r2SCAN+DMFT at 600 K run on Rh3V2O10 [P4_2/mnm], double counting: following, bands: r2scan, kelvin: 600 finished: proportion of states on the magnetic ions at the poorer edge of the DMFT band gap, defined as 0 if the gap is absent or set by a broad band = 0.00 %
r2SCAN+DMFT at 600 K run on RuO3 (ruthenium(VI) oxide) [R-3c], double counting: following, bands: r2scan, kelvin: 600 finished: proportion of states on the magnetic ions at the poorer edge of the DMFT band gap, defined as 0 if the gap is absent or set by a broad band = 0.00 %
PBEsol+DMFT at 600 K with no U on the anions run on Dy3CoO6 [Cmc2_1], double counting: following, bands: pbesol, kelvin: 600 (remark: 4f levels left out) finished: proportion of states on the magnetic ions at the poorer edge of the DMFT band gap, defined as 0 if the gap is absent or set by a broad band = 71 %
PBEsol+DMFT at 600 K with a fixed double counting run on Fe4GaS8 [F-43m], double counting: fixed, bands: pbesol, kelvin: 600 finished: proportion of states on the magnetic ions at the poorer edge of the DMFT band gap, defined as 0 if the gap is absent or set by a broad band = 0.00 %
PBEsol+DMFT at 600 K run on HfTa3N6 [P2_1/m], double counting: following, bands: pbesol, kelvin: 600 finished: proportion of states on the magnetic ions at the poorer edge of the DMFT band gap, defined as 0 if the gap is absent or set by a broad band = 0.00 %
r2SCAN+DMFT at 600 K with J = 0.9 eV and a fixed double counting run on Ti3Mo2Mn4Al3C6 [Cmcm], j: 0.9, double counting: fixed, bands: r2scan, kelvin: 600 finished: proportion of states on the magnetic ions at the poorer edge of the DMFT band gap, defined as 0 if the gap is absent or set by a broad band = 0.00 %
r2SCAN+DMFT at 600 K with U = 6.5 eV run on MnFe4N5 [Imm2], u: 6.5, double counting: following, bands: r2scan, kelvin: 600 finished: proportion of states on the magnetic ions at the poorer edge of the DMFT band gap, defined as 0 if the gap is absent or set by a broad band = 0.00 %
PBEsol+DMFT at 600 K with a fixed double counting run on Hf2TiC2 [C2/m] finished: proportion of states on the magnetic ions at the poorer edge of the DMFT band gap, defined as 0 if the gap is absent or set by a broad band = 0.00 %
PBEsol+DMFT at 600 K with a fixed double counting run on Cr3RhN [Pm-3m] finished: proportion of states on the magnetic ions at the poorer edge of the DMFT band gap, defined as 0 if the gap is absent or set by a broad band = 0.00 %
PBEsol+DMFT at 600 K with a fixed double counting run on Fe2AlC [P63/mmc], double counting: fixed, bands: pbesol, kelvin: 600 finished: proportion of states on the magnetic ions at the poorer edge of the DMFT band gap, defined as 0 if the gap is absent or set by a broad band = 0.00 %
PBEsol+DMFT at 600 K with a fixed double counting run on CoTi2S4 [C2/m] finished: proportion of states on the magnetic ions at the poorer edge of the DMFT band gap, defined as 0 if the gap is absent or set by a broad band = 0.00 %
PBEsol+DMFT at 600 K with a fixed double counting run on Mn4Fe2Ga3 [C2/m], double counting: fixed, bands: pbesol, kelvin: 600 finished: proportion of states on the magnetic ions at the poorer edge of the DMFT band gap, defined as 0 if the gap is absent or set by a broad band = 0.00 %, mean persistent Mn moment (DMFT) = 2.95 μB
r2SCAN+DMFT at 600 K with a fixed double counting run on ScTi4Mn2 [I4/mmm], double counting: fixed, bands: r2scan, kelvin: 600 finished: proportion of states on the magnetic ions at the poorer edge of the DMFT band gap, defined as 0 if the gap is absent or set by a broad band = 0.00 %
r2SCAN+DMFT at 600 K with a fixed double counting run on Fe4Al [I4/m] finished: proportion of states on the magnetic ions at the poorer edge of the DMFT band gap, defined as 0 if the gap is absent or set by a broad band = 0.00 %, mean persistent Fe moment (DMFT) = 1.37 μB
r2SCAN+DMFT at 600 K with a fixed double counting run on Co3NiAlSi3 [P21] finished: proportion of states on the magnetic ions at the poorer edge of the DMFT band gap, defined as 0 if the gap is absent or set by a broad band = 0.00 %
PBEsol+DMFT at 600 K with a fixed double counting run on Ca3La12Ni5N15 [P2], double counting: fixed, bands: pbesol, kelvin: 600 finished: proportion of states on the magnetic ions at the poorer edge of the DMFT band gap, defined as 0 if the gap is absent or set by a broad band = 0.00 %
r2SCAN+DMFT at 600 K with a fixed double counting run on Mo12Fe12C5 [F-43m], double counting: fixed, bands: r2scan, kelvin: 600 finished: proportion of states on the magnetic ions at the poorer edge of the DMFT band gap, defined as 0 if the gap is absent or set by a broad band = 0.00 %
r2SCAN+DMFT at 600 K with a fixed double counting run on Heusler Co2ZnGe, double counting: fixed, bands: r2scan, kelvin: 600 finished: proportion of states on the magnetic ions at the poorer edge of the DMFT band gap, defined as 0 if the gap is absent or set by a broad band = 0.00 %
PBEsol+DMFT at 600 K with a fixed double counting run on TiNb2C2 [C2/c] finished: proportion of states on the magnetic ions at the poorer edge of the DMFT band gap, defined as 0 if the gap is absent or set by a broad band = 0.00 %
PBEsol+DMFT at 600 K with a fixed double counting run on MnRu [P-6m2] finished: proportion of states on the magnetic ions at the poorer edge of the DMFT band gap, defined as 0 if the gap is absent or set by a broad band = 0.00 %
PBEsol+DMFT at 600 K run on Ca6Ti5VN12 [Pmm2], double counting: following, bands: pbesol, kelvin: 600 finished: proportion of states on the magnetic ions at the poorer edge of the DMFT band gap, defined as 0 if the gap is absent or set by a broad band = 0.00 %
PBEsol+DMFT at 600 K with a fixed double counting run on LaCo2Ga [Pmma] finished: proportion of states on the magnetic ions at the poorer edge of the DMFT band gap, defined as 0 if the gap is absent or set by a broad band = 0.00 %
r2SCAN+DMFT at 600 K with a fixed double counting run on MnOs [Pmma] finished: proportion of states on the magnetic ions at the poorer edge of the DMFT band gap, defined as 0 if the gap is absent or set by a broad band = 0.00 %
r2SCAN+DMFT at 600 K with a fixed double counting run on VFeCoGa [F-43m] finished: proportion of states on the magnetic ions at the poorer edge of the DMFT band gap, defined as 0 if the gap is absent or set by a broad band = 0.00 %, mean persistent Fe moment (DMFT) = 0.62 μB
PBEsol+DMFT at 600 K with J = 0.35 eV run on CrTa17N9 [Cm], j: 0.35, double counting: following, bands: pbesol, kelvin: 600 finished: proportion of states on the magnetic ions at the poorer edge of the DMFT band gap, defined as 0 if the gap is absent or set by a broad band = 0.00 %
PBEsol+DMFT at 600 K with a fixed double counting run on Sm3Co2Ge3 [Cmcm] (remark: 4f levels left out) finished: proportion of states on the magnetic ions at the poorer edge of the DMFT band gap, defined as 0 if the gap is absent or set by a broad band = 0.00 %
PBEsol+DMFT at 600 K with a fixed double counting run on MnGaSi [P4/nmm], double counting: fixed, bands: pbesol, kelvin: 600 finished: proportion of states on the magnetic ions at the poorer edge of the DMFT band gap, defined as 0 if the gap is absent or set by a broad band = 0.00 %, mean persistent Mn moment (DMFT) = 0.11 μB
PBEsol+DMFT at 600 K with a fixed double counting run on ScFe3C [Pm-3m], double counting: fixed, bands: pbesol, kelvin: 600 finished: proportion of states on the magnetic ions at the poorer edge of the DMFT band gap, defined as 0 if the gap is absent or set by a broad band = 0.00 %
r2SCAN+DMFT at 600 K with a fixed double counting run on YMnB2 [Pnma], double counting: fixed, bands: r2scan, kelvin: 600 finished: proportion of states on the magnetic ions at the poorer edge of the DMFT band gap, defined as 0 if the gap is absent or set by a broad band = 0.00 %
PBEsol+DMFT at 600 K run on Sr2RuNbO6 [I4/m] finished: proportion of states on the magnetic ions at the poorer edge of the DMFT band gap, defined as 0 if the gap is absent or set by a broad band = 0.00 %
r2SCAN+DMFT at 600 K with a fixed double counting run on TaCo2Zn [Fm-3m], double counting: fixed, bands: r2scan, kelvin: 600 finished: proportion of states on the magnetic ions at the poorer edge of the DMFT band gap, defined as 0 if the gap is absent or set by a broad band = 0.00 %
PBEsol+DMFT at 600 K run on LiMo2O4 [Imma] finished: proportion of states on the magnetic ions at the poorer edge of the DMFT band gap, defined as 0 if the gap is absent or set by a broad band = 0.00 %